Simulation summary

Ho2YbSe4 (space group Pnma, no. 62)
functional: r2SCAN+rVV10
average partial charge on holmium by Bader partitioning: 1.87 e
average partial charge on ytterbium by Bader partitioning: 1.56 e
average partial charge on selenium by Bader partitioning: -1.33 e

C14H10O5 (space group P-1, no. 2)
functional: r2SCAN+rVV10
average partial charge on carbon by Bader partitioning: 0.30 e
average partial charge on hydrogen by Bader partitioning: 0.20 e
average partial charge on oxygen by Bader partitioning: -1.23 e

SrSnBi2 (space group P4/mmm, no. 123)
functional: r2SCAN+rVV10
average partial charge on strontium by Bader partitioning: 1.33 e
average partial charge on tin by Bader partitioning: -0.24 e
average partial charge on bismuth by Bader partitioning: -0.54 e

Zr3Mn (space group P4/mmm, no. 123)
functional: r2SCAN
average partial charge on zirconium by Bader partitioning: 0.27 e
average partial charge on manganese by Bader partitioning: -0.82 e

Ba2Y3Se6 (space group C2/m, no. 12)
functional: r2SCAN+rVV10
average partial charge on barium by Bader partitioning: 1.38 e
average partial charge on yttrium by Bader partitioning: 1.91 e
average partial charge on selenium by Bader partitioning: -1.41 e

BaTeSe3 (space group P2_1/m, no. 11)
functional: r2SCAN+rVV10
average partial charge on barium by Bader partitioning: 1.50 e
average partial charge on tellurium by Bader partitioning: 0.73 e
average partial charge on selenium by Bader partitioning: -0.75 e

Mn2FeAl3 (space group P4/mmm)
functional: r2SCAN
average partial charge on manganese by Bader partitioning: -0.67 e
average partial charge on iron by Bader partitioning: -0.94 e
average partial charge on aluminum by Bader partitioning: 0.76 e

Ti4InAsN2 (space group P-6m2, no. 187)
functional: r2SCAN
average partial charge on titanium by Bader partitioning: 1.49 e
average partial charge on indium by Bader partitioning: -0.87 e
average partial charge on arsenic by Bader partitioning: -1.23 e
average partial charge on nitrogen by Bader partitioning: -1.93 e

Mg2AgGa2Al2 (space group C2/m, no. 12)
functional: r2SCAN
average partial charge on magnesium by Bader partitioning: 1.52 e
average partial charge on silver by Bader partitioning: -1.71 e
average partial charge on gallium by Bader partitioning: -1.33 e
average partial charge on aluminum by Bader partitioning: 0.67 e

WC-type MoC
functional: r2SCAN
average partial charge on molybdenum by Bader partitioning: 1.33 e
average partial charge on carbon by Bader partitioning: -1.33 e

La3Cu4Zn4 (space group Immm, no. 71)
functional: r2SCAN
average partial charge on lanthanum by Bader partitioning: 1.44 e
average partial charge on copper by Bader partitioning: -0.73 e
average partial charge on zinc by Bader partitioning: -0.35 e

K3TlCl6 (space group P2_1/c, no. 14)
functional: r2SCAN+rVV10
average partial charge on potassium by Bader partitioning: 0.86 e
average partial charge on thallium by Bader partitioning: 1.42 e
average partial charge on chlorine by Bader partitioning: -0.67 e

Mn4InC2As (space group P-6m2, no. 187)
functional: r2SCAN
average partial charge on manganese by Bader partitioning: 0.90 e
average partial charge on indium by Bader partitioning: -0.17 e
average partial charge on carbon by Bader partitioning: -1.40 e
average partial charge on arsenic by Bader partitioning: -0.64 e

Na8Bi2Se (space group Immm)
functional: r2SCAN+rVV10
average partial charge on sodium by Bader partitioning: 0.78 e
average partial charge on bismuth by Bader partitioning: -2.26 e
average partial charge on selenium by Bader partitioning: -1.74 e

TaZn2 (space group P6_3/mmc, no. 194)
functional: r2SCAN
average partial charge on tantalum by Bader partitioning: 0.63 e
average partial charge on zinc by Bader partitioning: -0.31 e

InVCl2F (space group P4/mmm, no. 123)
functional: r2SCAN+U
average partial charge on indium by Bader partitioning: 0.83 e
average partial charge on vanadium by Bader partitioning: 1.55 e
average partial charge on chlorine by Bader partitioning: -0.77 e
average partial charge on fluorine by Bader partitioning: -0.83 e

(NH4)2Mn3(P2O7)2·2H2O (space group P2_1/c, no. 14)
functional: r2SCAN+U+rVV10
average partial charge on nitrogen by Bader partitioning: -1.19 e
average partial charge on hydrogen by Bader partitioning: 0.55 e
average partial charge on manganese by Bader partitioning: 1.62 e
average partial charge on phosphorus by Bader partitioning: 3.86 e
average partial charge on oxygen by Bader partitioning: -1.53 e

AgS2O7 (space group P-1, no. 2)
functional: r2SCAN
average partial charge on silver by Bader partitioning: 1.22 e
average partial charge on sulfur by Bader partitioning: 3.98 e
average partial charge on oxygen by Bader partitioning: -1.31 e

Tl2CeU3O12 (space group R-3m, no. 166)
functional: r2SCAN
average partial charge on thallium by Bader partitioning: 0.83 e
average partial charge on cerium by Bader partitioning: 2.45 e
average partial charge on uranium by Bader partitioning: 3.03 e
average partial charge on oxygen by Bader partitioning: -1.10 e

Ca3Sn2S7 (space group Pbam, no. 55)
functional: r2SCAN
average partial charge on calcium by Bader partitioning: 1.56 e
average partial charge on tin by Bader partitioning: 1.60 e
average partial charge on sulfur by Bader partitioning: -1.13 e

Ba3Cu3Sc4O12 (space group I4/mcm, no. 140)
functional: r2SCAN+U
average partial charge on barium by Bader partitioning: 1.56 e
average partial charge on copper by Bader partitioning: 1.02 e
average partial charge on scandium by Bader partitioning: 2.08 e
average partial charge on oxygen by Bader partitioning: -1.34 e

La2Ni3PtSi4 (space group P-4m2, no. 115)
functional: r2SCAN
average partial charge on lanthanum by Bader partitioning: 1.53 e
average partial charge on nickel by Bader partitioning: -0.59 e
average partial charge on platinum by Bader partitioning: -1.57 e
average partial charge on silicon by Bader partitioning: 0.07 e

YScGaGe (space group Amm2)
functional: r2SCAN
average partial charge on yttrium by Bader partitioning: 1.54 e
average partial charge on scandium by Bader partitioning: 1.48 e
average partial charge on gallium by Bader partitioning: -1.33 e
average partial charge on germanium by Bader partitioning: -1.69 e

CaCuAuSi2 (space group I-4m2)
functional: r2SCAN
average partial charge on calcium by Bader partitioning: 1.41 e
average partial charge on copper by Bader partitioning: -0.09 e
average partial charge on gold by Bader partitioning: -1.15 e
average partial charge on silicon by Bader partitioning: -0.09 e